Simulation summary

formula  symmetry  case  functional  remark  result
Ta6InSb  Pm-3  (321) surface  PBEsol  -  surface energy σ 2.35 J/m2
Nb<sub>2</sub>Se(001) (C2/m)/Mg(0001) (P6<sub>3</sub>/mmc)  -  -  r2SCAN+rVV10  -  work of separation 1.06 J/m2; smallest cross-interface atomic separation 2.63 Å; work function of the film minus that of the substrate -0.226 eV
Sc<sub>5</sub>SbTe<sub>4</sub>  R-3m  -  r2SCAN+rVV10  -  calculated density 5.60 g/cc; formation energy with respect to competing phases -1 meV/atom; cohesive energy 4.70 eV per atom; density of states at the Fermi energy 0.60 per eV per atom
BiIn4Te3  R-3m  -  r2SCAN+rVV10  -  average volume per atom 29.7 Å³/atom
Sc<sub>2</sub>MgTi  P4/mmm  -  r2SCAN with spin–orbit coupling  -  μ<sub>orb</sub> of Ti (spins ∥ c) -0.010 μ_B; Ti orbital moment for magnetization along the a axis -0.013 μ_B
(NH<sub>4</sub>)<sub>2</sub>Co(SO<sub>4</sub>)<sub>2</sub>·6H<sub>2</sub>O  P2<sub>1</sub>/c  -  r2SCAN+U+rVV10  -  ΔH<sub>f</sub> -1.11 eV per atom
Ca<sub>5</sub>CoO<sub>6</sub>  C2/m  for T = 300 K  r2SCAN+U  -  lattice contribution to the thermal conductivity along a within one grain of size 100 nm 2.9 W/(m·K); lattice contribution to the thermal conductivity along b within one grain of size 100 nm 2.6 W/(m·K); c-axis κ<sub>ph</sub> within one 100 nm crystallite 2.8 W/(m·K)
CuPt<sub>3</sub>O<sub>6</sub>  Cmmm  -  r2SCAN  -  Cu-site μ<sub>spin</sub> magnitude (incl. SOC) 0.56 μ_B; total spin moment M<sub>spin</sub> with spin–orbit coupling (SOC) 0.80 μB per formula unit
Er2MoO6  C2/c  -  r2SCAN  -  electron DOS effective mass 9.0 m0; effective density of states in the conduction band at 300 K 6.8e+20 per cm³; energy separation between the two lowest conduction bands 0.00 eV; m<sub>h</sub>* 2.2 m0; DOS effective mass m*<sub>DOS</sub> (holes) 5.8 m0; 300 K effective density of valence-band states N<sub>V</sub> 3.5e+20 per cm³
CaAg(SeO<sub>3</sub>)<sub>2</sub>  C2/c  -  r2SCAN  -  hull distance 66 meV/atom; cohesive energy 3.98 eV per atom; calculated density 4.44 g/cc
Tl<sub>2</sub>MgGeS<sub>4</sub>  I-42m  -  r2SCAN+SOC  -  average volume per atom 24.5 Å³/atom
NbCoIr  P63/mmc  -  r2SCAN  -  Nb-site μ<sub>spin</sub> magnitude (incl. SOC) 0.18 μ_B; Co-site μ<sub>spin</sub> magnitude (incl. SOC) 1.09 μ_B
IrCo<sub>5</sub>Al<sub>2</sub>  Amm2  -  r2SCAN  -  ΔH<sub>f</sub> -0.21 eV per atom
BaSnS<sub>3</sub>  Pnma  holmium replacing barium  r2SCAN+rVV10 with HSE06 band edges  further charges may be stable  number of unpaired electrons outside 4f shells in charge state +1 0.00; number of unpaired electrons outside 4f shells in charge state 0 1
YMgNi<sub>2</sub>Ga<sub>2</sub>  P-3m1  -  r2SCAN  -  Bader partial charge averaged over Y sites 1.73 e; Bader partial charge averaged over Mg sites 1.59 e; Bader partial charge averaged over Ni sites -1.00 e; Bader partial charge averaged over Ga sites -0.66 e
AmCdBi<sub>2</sub>  I4/mmm  -  r2SCAN+rVV10  -  V<sub>zz</sub> at the Cd nucleus -2.29 ×10²¹ V/m²; asymmetry parameter of the electric field gradient at Cd 0.00
tetragonal chromium monoboride  -  -  r2SCAN with spin–orbit coupling  -  orbital magnetic moment of chromium with spins along [1 −1 0] -0.004 μ_B
AgGa<sub>2</sub>  I4/mcm  -  r2SCAN  -  spectral width of the indefinite-permittivity range 0.00 eV; average interband dielectric loss factor ε″ over the 800–2500 nm band 62
a-Ti<sub>33.33</sub>O<sub>66.67</sub>  -  thallium replacing titanium, mean of the individual site values  HSE06  this method failed its lab check; a learned potential made the glass  transition level ε(−/3−) measured from the VBM 2.87 eV; transition level ε(−/3−) measured down from the CBM 1.37 eV
Ti<sub>3</sub>NbN<sub>4</sub>  Pm-3m  Cu at infinite dilution  r2SCAN  it replaces Nb; with a chemical potential of -1.65 eV for the replaced atom  E<sub>sol</sub> relative to the pure solute element 1.20 eV
Pb<sub>2</sub>HfTiO<sub>6</sub>  R3m  -  HSE06  with spin-orbit coupling  formation energy with respect to competing phases 50 meV/atom
MgAs<sub>2</sub>  I4<sub>1</sub>22  -  PBEsol+D3  -  min. optical phonon freq. at Γ (imag. as negative) 79.21 cm-1
Ta<sub>3</sub>W<sub>2</sub>Mo  P4/mmm  -  EAM (force field)  -  incompressibility 234 GPa
Ca<sub>2</sub>Sb<sub>2</sub>S<sub>5</sub>  P2<sub>1</sub>/c  calcium antisite on the antimony site, Wyckoff site 4e at 0.38, 0.66, 0.95, growth conditions giving the lowest defect formation energy  r2SCAN+rVV10 with HSE06 band edges  further charges may be stable  charge-state +1 formation energy (E<sub>F</sub> at the VB maximum) 0.98 eV; charge-state -1 formation energy (E<sub>F</sub> at the VB maximum) 1.69 eV
Ba<sub>3</sub>Si<sub>2</sub>As<sub>4</sub>  C2/c  phosphorus replacing arsenic, 8f position, fractional coordinates 0.25, 0.2, 0.29, synthesis conditions most favouring the defect  r2SCAN+rVV10 with HSE06 band edges  -  midgap formation energy 0.14 eV
PdPb2 on SiGe(001)  -  -  r2SCAN  -  interfacial energy γ 0.54 J/m2
CoRuAs<sub>4</sub>  P2/m  -  r2SCAN  -  average volume per atom 16.1 Å³/atom
Ba2MoO5  P1  -  r2SCAN  -  stiffness matrix element C<sub>45</sub> -1.4 GPa; stiffness matrix element C<sub>46</sub> 0.0 GPa; stiffness matrix element C<sub>56</sub> 0.0 GPa
YbHg3  P63/mmc  -  r2SCAN  -  small-sphere absorption in water over the 400–700 nm range 18 μm²/μm³; small-sphere absorption in water over the 700–1350 nm range 3.3 μm²/μm³
FrNpF<sub>6</sub>  P-1  -  r2SCAN+U  -  net spin moment 0.25 Bohr magnetons per atom
AgBr(100) (Fm-3m) deposited on SrS<sub>2</sub>(112) (I4/mcm)  -  -  r2SCAN+rVV10 with HSE06 band edges  -  ΔE<sub>v</sub> (film relative to the substrate) -0.86 eV; ΔE<sub>c</sub> (film relative to the substrate) -1.29 eV
Y<sub>6</sub>P<sub>3</sub>TeSe<sub>2</sub>  C2/m  -  r2SCAN  -  small-sphere absorption in water over the 400–700 nm range 9.9 μm²/μm³; small-sphere absorption in water over the 700–1350 nm range 20 μm²/μm³